DFT results

Within r2SCAN meta-GGA, Ni3CoSe2S2 in Cmm2 is found to have a magnetisation of 0.13 T and a spin polarisation at Fermi level of 53 %.

BaPtIn3 in P4/nmm was studied in r2SCAN meta-GGA, where its nearest neighbours (Pt–In) equals 2.66 Å, its nearest neighbours (In–In) equals 3.02 Å and its nearest neighbours (Ba–In) equals 3.63 Å.